{"compound": "diamond-cubic germanium", "space_group": "Fd-3m", "method": "DFT-r2SCAN", "volume of the conventional unit cell (8 atoms) [Å³]": 183.2}
{"compound": "In5N2As2Sb", "space_group": "R3m", "method": "PET-OMAD-S (machine-learned potential)", "unit cell volume (hexagonal axes) [Å³]": 711.7, "number of formula units Z": 3}
{"compound": "FeSrSi4O10", "space_group": "P4/ncc", "method": "r2SCAN+U", "cell volume V (64 atoms) [Å³]": 872.3, "volume per atom [Å³]": 13.63}
{"compound": "Al2PtRu2IrMn2", "space_group": "P-4m2", "method": "DFT-HSE06", "volume of the conventional unit cell (8 atoms) [Å³]": 110.2}
{"compound": "ordered Sc0.5Al0.5N", "space_group": "P-3m1", "method": "MACE-MPA-0 (machine-learned potential)", "unit cell volume (12 atoms) [Å³]": 119.9}
{"compound": "Cu3Ni", "space_group": "I4/mmm", "method": "DFT-r2SCAN", "conventional cell volume [Å³]": 89.04, "number of atoms in the cell": 8}
{"compound": "hexagonal GST-147", "method": "rev-vdW-DF2", "volume of the unit cell (Z = 1) [Å³]": 379.4}
{"compound": "NbTiZr", "space_group": "P3m1", "method": "DFT-r2SCAN", "volume of the unit cell [Å³]": 58.77, "number of formula units Z": 1, "volume per atom [Å³]": 19.59}
{"compound": "InGa3Se4", "space_group": "P3m1", "method": "PBE+D3(BJ)", "cell volume V [Å³]": 206.0, "number of atoms in the cell": 8, "volume per atom [Å³]": 25.74}
{"compound": "Ba2GeTe4", "space_group": "P21/m", "method": "DFT-PBEsol", "unit cell volume [Å³]": 510.8, "number of formula units Z": 2}
{"compound": "CuK2F2Br2", "space_group": "C2/m", "method": "BEEF-vdW", "conventional cell volume [Å³]": 344.0, "number of formula units Z": 2}
{"compound": "ordered In0.5Ga0.5LuO3", "space_group": "C2/m", "method": "MACE-MPA-0 (machine-learned potential)", "unit cell volume (20 atoms) [Å³]": 229.3, "volume per atom [Å³]": 11.47}
{"compound": "SnAg2STe2", "space_group": "Cmc21", "method": "PET-OMAD-S (machine-learned potential)", "unit cell volume (Z = 4) [Å³]": 698.2}
{"compound": "Mn2LaSi2", "space_group": "I4/mmm", "method": "DFT-PBEsol", "cell volume (10 atoms) [Å³]": 165.0}
{"compound": "AlGa2N3", "space_group": "Imm2", "method": "r2SCAN+rVV10", "volume of the conventional unit cell [Å³]": 132.2, "number of atoms in the cell": 12}
{"compound": "TaMg2ScS6", "space_group": "Fm-3m", "method": "PET-OMat-S (machine-learned potential)", "cell volume V (40 atoms) [Å³]": 916.7}
{"compound": "Mo3Cr2Nb3", "space_group": "Immm", "method": "DFT-r2SCAN", "conventional cell volume [Å³]": 247.4, "number of formula units Z": 2}
{"compound": "SrPbSn", "space_group": "P63/mmc", "method": "MACE-MPA-0 (machine-learned potential)", "unit-cell volume [Å³]": 414.9, "number of formula units Z": 4}
{"compound": "ZrB2C", "space_group": "R-3m", "method": "DFT-HSE06", "unit cell volume (hexagonal axes) [Å³]": 357.6, "number of formula units Z": 9, "volume per atom [Å³]": 9.933}
{"compound": "V2Nb2O7F5", "space_group": "P1", "method": "PBE+U", "unit cell volume [Å³]": 237.0, "number of atoms in the cell": 16}
{"compound": "Ga6PAs2Sb3", "space_group": "P3m1", "method": "DFT-PBE", "unit-cell volume (12 atoms) [Å³]": 316.4}
{"compound": "Bi3PdBa", "space_group": "I4mm", "method": "DFT-r2SCAN", "unit cell volume (10 atoms) [Å³]": 318.0, "volume per atom [Å³]": 31.80}
{"compound": "cesium bismuth bromide perovskite", "method": "r2SCAN0", "cell volume V (Z = 1) [Å³]": 552.4}
{"compound": "ScKCs2I6", "space_group": "Fm-3m", "method": "DFT-PBEsol", "volume of the conventional unit cell [Å³]": 1829, "number of formula units Z": 4}
{"compound": "Rb2PbCdCl6", "space_group": "P4/mmm", "method": "DFT-PBE", "unit cell volume (10 atoms) [Å³]": 340.8}
{"compound": "BeSiAs2", "space_group": "Pca21", "method": "r2SCAN+rVV10", "conventional cell volume [Å³]": 601.0, "number of atoms in the cell": 32}
{"compound": "Ni3In5Sn3Sb", "space_group": "Amm2", "method": "DFT-PBEsol", "unit cell volume (24 atoms) [Å³]": 524.9}
{"compound": "ScNbO4 (scandium niobate)", "space_group": "I-4m2", "method": "DFT-r2SCAN", "conventional cell volume [Å³]": 158.5, "number of formula units Z": 2}
{"compound": "NaHF2 (sodium bifluoride)", "space_group": "I4/mcm", "method": "DFT-r2SCAN", "cell volume (Z = 4) [Å³]": 152.3, "volume per atom [Å³]": 9.520}
{"compound": "GaAl3Se2S2", "space_group": "Cm", "method": "r2SCAN+D3(BJ)", "remark": "doubtful", "unit cell volume [Å³]": 386.0, "number of formula units Z": 2, "volume per atom [Å³]": 24.12}
{"compound": "NbTe2 (niobium ditelluride)", "space_group": "R3m", "method": "vdW-DF3-opt2", "unit cell volume (hexagonal axes) [Å³]": 239.4, "number of formula units Z": 3, "volume per atom [Å³]": 26.60}
{"compound": "Zn8CuCo3Mn4", "space_group": "Fmmm", "method": "DFT-PBEsol", "cell volume V (64 atoms) [Å³]": 787.1, "volume per atom [Å³]": 12.30}